Computed values

| formula | symmetry | functional | remark | result |
|---|---|---|---|---|
| macedonite (PTO) | - | GGA-PBEsol | - | volume of the unit cell 62.92 Å³; number of atoms in the cell 5 |
| BAlN₂ | P3m1 | GGA-PBEsol | - | volume of the unit cell 65.42 Å³; number of atoms in the cell 8 |
| Cr₁₂Fe₂Ru | I4/m | PET-OMat-S (machine-learned potential) | - | volume of the unit cell 349.4 Å³; number of atoms in the cell 30 |
| In₄Al₄NAs₇ | R3m | GAM | - | volume of the unit cell (hexagonal axes, Z = 3) 1221 Å³ |
| ZrMoGeS₆ | P3m1 | LDA | - | volume of the unit cell 163.6 Å³; number of atoms in the cell 9 |
| Tl₂BiGaI₆ | R3 | r2SCAN+rVV10 | - | volume of the unit cell (hexagonal axes) 1283 Å³; number of formula units Z 3; volume per atom 42.77 Å³ |
| Hf₅Ir₂Cu₃AlSn₄ | P1 | r²SCAN | - | volume of the unit cell 298.4 Å³; number of formula units Z 1; volume per atom 19.89 Å³ |
| BaNi₂ | P2₁/m | r2SCAN+rVV10 | - | volume of the unit cell (Z = 2) 165.5 Å³ |
| Ga₂BAs₃ | P3m1 | GGA-PBE | - | volume of the unit cell 123.6 Å³; number of formula units Z 1 |
| InGa₂Sb₂P | Cmc2₁ | GGA-PBEsol | - | volume of the unit cell 652.2 Å³; number of atoms in the cell 24 |
| CsCl-type ScAg | - | GGA-PBEsol | - | volume of the unit cell 38.68 Å³; number of formula units Z 1; volume per atom 19.34 Å³ |
| Y₂Cu₃In | Cm | MACE-MPA-0 (machine-learned potential) | - | volume of the unit cell (12 atoms) 240.7 Å³ |
| InZrCu₄ | F4̄3m | GGA-PBEsol | - | volume of the unit cell (Z = 4) 343.1 Å³; volume per atom 14.29 Å³ |
| TaPt | P4/nmm | GGA-PBEsol | - | volume of the unit cell 65.73 Å³; number of formula units Z 2; volume per atom 16.43 Å³ |
| Nb₂CuAl₃ | R3̄m | HSE | - | volume of the unit cell (hexagonal axes) 270.9 Å³; number of formula units Z 3 |
| In3GaSeS3 | Pm | PBE+D3(BJ) | - | volume of the unit cell 206.2 Å³; number of formula units Z 1; volume per atom 25.78 Å³ |
| CaGa₂As₂ | R3̄m | r²SCAN | - | volume of the unit cell (hexagonal axes, 15 atoms) 343.8 Å³ |
| RbCuHgTe₂ | I4̄m2 | HSEsol | - | volume of the unit cell 297.4 Å³; number of atoms in the cell 10; volume per atom 29.74 Å³ |
| YAl₃ (yttrium trialuminide) | Fm3̄m | SevenNet-0 (machine-learned potential) | - | volume of the unit cell 305.8 Å³; number of atoms in the cell 16 |
| GeHfO₃ | R3m | GGA-PBEsol | - | volume of the unit cell (hexagonal axes) 207.2 Å³; number of atoms in the cell 15 |
| LaPdGaN | P4/nmm | BEEF-vdW | - | volume of the unit cell (8 atoms) 145.3 Å³; volume per atom 18.17 Å³ |
| Sn₃Ge₅ | P4̄3m | MACE-MPA-0 (machine-learned potential) | - | volume of the unit cell 219.0 Å³; number of atoms in the cell 8 |
| PrB₆ (praseodymium hexaboride) | Pm3̄m | GGA-PBEsol | not the ground state | volume of the unit cell 68.94 Å³; number of formula units Z 1 |
| In₃Ga₂P₂As₃ | C2 | r²SCAN | - | volume of the unit cell 499.3 Å³; number of formula units Z 2 |